Computed values

Q: What does PBE+D3(BJ) give for Bi5SbSe4Te5 (Cm)?
A: The cell volume (30 atoms) is 927.9 Å³.